Simulation summary

* tetragonal Ruddlesden-Popper Hf₂Sr₃O₇(001), O termination above Sr: DFT (r2SCAN) surface energy γ 0.93 J m⁻²
* Al₃Mn₄V₂(10-10) [P-3m1, no. 164]: DFT (r2SCAN) surface energy γ 2.04 J m⁻²
* Fe13Rh3 [P4/mmm], (221) surface: DFT (r2SCAN) surface energy γ 2.61 J m⁻²
* Rh₂Ca₁₃(132) [P-1, no. 2], Rh2Ca13 termination above Rh2Ca13: DFT (r2SCAN) surface energy γ 0.54 J m⁻²
* MnLaSbO₆(10-12) [P312, no. 149]: r2SCAN+U surface energy γ 1.31 J m⁻²
* scandium monoxide(010) [Pmmn, no. 59]: DFT (r2SCAN) surface energy γ 1.14 J m⁻²
* Ca₄O₂F₆(201) [Cmmm, no. 65]: r2SCAN+rVV10 (remark: perhaps lowered by a distortion) surface energy γ 0.60 J m⁻²
* SnNbTi₂(130) [Cmcm, no. 63]: DFT (r2SCAN) surface energy γ 1.93 J m⁻²
* Sn₂AlNb₅(100) [I4/mcm, no. 140]: DFT (r2SCAN) surface energy γ 2.00 J m⁻²
* Zn₃Te₂S(20-1) [P2₁, no. 4]: DFT (r2SCAN) surface energy γ 0.28 J m⁻²
* InCu₂Au₃(010) [Cmmm, no. 65], film thickness 12.9 Å: WC (remark: doubtful: it includes the strain energy of another functional's geometry) surface energy γ 1.12 J m⁻²
* HgCdTe2 [R3m], (01-18) surface: r2SCAN+rVV10 surface energy γ 0.32 J m⁻²
* In₂BaTe₂S₂(010) [Cccm, no. 66], half a layer of Ba termination above S: r2SCAN+rVV10 surface energy γ 0.49 J m⁻²
* CdSiN₂(010) [Pna2₁, no. 33]: DFT (r2SCAN) surface energy γ 1.91 J m⁻²
* spinel MgIn2O4 [Fd-3m], (110) surface, ending in half a plane of InO2 over MgInO2: DFT (r2SCAN) surface energy γ 1.60 J m⁻²
* La5RuTe4 [I4/m], (001) surface, 6.4 Å film: PET-OMAD-S (machine-learned potential) surface energy γ 0.39 J m⁻²